Calculated properties

When the yttrium nickel bromide Y6NiBr10 (space group P-1) is calculated with r²SCAN+rVV10, the bulk modulus is 24 GPa.
We ran r2SCAN on kesterite-type copper zinc germanium sulfide (600 K) and found that its cubic forces at classical thermal displacements percent of harmonic is 29, its four phonon percent of heat carrying phonons scattering is 22 and its tunnelling percent of conductivity is 6.
When the thallium strontium bismuth oxide Tl3Sr2BiO8 (space group R3m) is calculated with r2SCAN, the distance to the next valence band is 0.45 eV.
We ran r2SCAN on V6GaP (space group Pm-3) and found that its mean Bader charge (V) is 0.47 e, its mean Bader charge (Ga) is -1.18 e and its mean Bader charge (P) is -1.65 e.
When hexagonal GaN(0001)A with a trigonal SnS2(0001) overlayer is calculated with r²SCAN+rVV10, the work of separation is 1.26 J/m², the shortest distance across is 1.66 Å and the interface dipole is 0.42 eV.
We ran r2SCAN on Ca2Ag3InAl4 intermetallic (space group P-4m2) and found that its interband ε2 (0.5 eV) is 84, its interband ε2 (0.75 eV) is 33, its interband ε2 (1 eV) is 18, its interband ε2 (1.25 eV) is 13, its interband ε2 (1.5 eV) is 13 and its interband ε2 (2 eV) is 14.
When MgNi6Sn6 (space group P6/mmm) is calculated with r2SCAN, the electrons per atom (filled shells, Ni 3d) is 9.0, the band centre from the Fermi level (filled shells, Ni 3d) is -2.07 eV, the electrons per atom (filled shells, Sn 5s) is 1.5, the band centre from the Fermi level (filled shells, Sn 5s) is -8.07 eV, the electrons per atom (filled shells, Sn 5p) is 3.0 and the band centre from the Fermi level (filled shells, Sn 5p) is -4.10 eV.
We ran r²SCAN with HSE06 band edges on a Nb atom occupying a Ga lattice site (Nb_Ga) in ZnInGaO4 (indium gallium zinc oxide) (space group R3m) (remark: further charges may be stable) and found that its unpaired electrons (charge +2) is 0.00 and its unpaired electrons (charge +1) is 1.
We ran r²SCAN+U on the strontium chromium hafnium oxide Sr3Cr2HfO9 (space group C2) (remark: without LO-TO splitting) and found that its top optical phonon is 850 cm⁻¹.
When cubic NiP2 (space group Pa-3) is calculated with PBEsol, the shear modulus (Hill average) is 103.1 GPa, the Young's modulus (Hill average) is 256.1 GPa, the elastic constant C11 is 374.4 GPa, the elastic constant C12 is 60.66 GPa, the elastic constant C44 is 77.41 GPa and the Poisson's ratio (Hill average) is 0.242.
We ran DD-r²SCANH with spin-orbit coupling on the rubidium bismuth fluoride RbBiF4 (space group Pnma) and found that its excess of the least direct gap over the band gap by DD-r2SCANH is 0.14 eV.
When the rubidium ruthenium oxide Rb8Ru3O8 (space group C2/m) is calculated with r²SCAN+rVV10, the mean Bader charge (Rb) is 0.81 e, the mean Bader charge (Ru) is 0.80 e and the mean Bader charge (O) is -1.11 e.